Computed values

Within r2SCAN, RhPS [P213] is found to have a unit cell volume (12 atoms) of 181.5 Å³ and a volume per atom of 15.12 Å³.